Simulation summary

DFT (r2SCAN) gives Ni₃Cu₂Ge₂ [R3̄m, no. 166] an interband contribution to ε_2 at 3 eV of 10 and an interband contribution to ε_2 at 5 eV of 9.6.

DFT (r2SCAN) gives YRuAsO [P4/nmm, no. 129] an interband contribution to ε_2 at 0.5 eV of 3.6, an interband contribution to ε_2 at 0.75 eV of 4.9, an interband contribution to ε_2 at 1 eV of 4.8, an interband contribution to ε_2 at 1.25 eV of 4.9, an interband contribution to ε_2 at 1.5 eV of 4.2 and an interband contribution to ε_2 at 2 eV of 14.

DFT (r2SCAN) gives Ba2Pd4InAs3 [P-4m2] an interband contribution to ε_2 at 0.5 eV of 76, an interband contribution to ε_2 at 0.75 eV of 40, an interband contribution to ε_2 at 1 eV of 19, an interband contribution to ε_2 at 1.25 eV of 18, an interband contribution to ε_2 at 1.5 eV of 18 and an interband contribution to ε_2 at 2 eV of 9.5.

DFT (r2SCAN) predicts that Zr5Sn3S [P63/mcm] has an interband contribution to ε_2 at 0.5 eV of 56, an interband contribution to ε_2 at 0.75 eV of 42, an interband contribution to ε_2 at 1 eV of 27, an interband contribution to ε_2 at 1.25 eV of 20, an interband contribution to ε_2 at 1.5 eV of 21 and an interband contribution to ε_2 at 2 eV of 19.

DFT (r2SCAN) predicts that Ti₂PdCu [I4/mmm, no. 139] has an interband contribution to ε_2 at 3 eV of 13 and an interband contribution to ε_2 at 5 eV of 9.4.

DFT (r2SCAN) gives NbCrMnAl [F4̄3m, no. 216] an interband contribution to ε_2 at 0.5 eV of 41, an interband contribution to ε_2 at 0.75 eV of 29, an interband contribution to ε_2 at 1 eV of 22, an interband contribution to ε_2 at 1.25 eV of 29, an interband contribution to ε_2 at 1.5 eV of 29 and an interband contribution to ε_2 at 2 eV of 30.

DFT (r2SCAN) gives La₂Pd₆Ga [R3̄m, no. 166] an interband contribution to ε_2 at 0.5 eV of 42, an interband contribution to ε_2 at 0.75 eV of 24, an interband contribution to ε_2 at 1 eV of 18, an interband contribution to ε_2 at 1.25 eV of 19, an interband contribution to ε_2 at 1.5 eV of 15 and an interband contribution to ε_2 at 2 eV of 18.

DFT (r2SCAN) predicts that La₂Ag₃ZnAl₄ [P4̄m2, no. 115] has an interband contribution to ε_2 at 0.5 eV of 60, an interband contribution to ε_2 at 0.75 eV of 35, an interband contribution to ε_2 at 1 eV of 25, an interband contribution to ε_2 at 1.25 eV of 20, an interband contribution to ε_2 at 1.5 eV of 14 and an interband contribution to ε_2 at 2 eV of 19.

DFT (r2SCAN) gives Ca2Ag9Sn [R-3m] an interband contribution to ε_2 at 3 eV of 4.7 and an interband contribution to ε_2 at 5 eV of 3.4.

DFT (r2SCAN) predicts that HfMnAl2 [Cmcm] has an interband contribution to ε_2 at 3 eV of 14 and an interband contribution to ε_2 at 5 eV of 9.4.

DFT (r2SCAN) gives ordered SnAs₀.₅P₀.₅ [R3̄m, no. 166] an interband contribution to ε_2 at 0.5 eV of 6.7, an interband contribution to ε_2 at 0.75 eV of 1.8, an interband contribution to ε_2 at 1 eV of 1.1, an interband contribution to ε_2 at 1.25 eV of 2.4, an interband contribution to ε_2 at 1.5 eV of 9.5 and an interband contribution to ε_2 at 2 eV of 49.

DFT (r2SCAN) gives SrY₄S₅ [C2/m, no. 12] an interband contribution to ε_2 at 0.5 eV of 61, an interband contribution to ε_2 at 0.75 eV of 45, an interband contribution to ε_2 at 1 eV of 20, an interband contribution to ε_2 at 1.25 eV of 8.3, an interband contribution to ε_2 at 1.5 eV of 4.6 and an interband contribution to ε_2 at 2 eV of 1.9.